(110) half-Heusler YbPtSb surface, 6.9 Å thick film / DFT-HSE06 (remark: doubtful: it includes the strain energy of another functional's geometry) / specific surface energy: 0.82 J m-2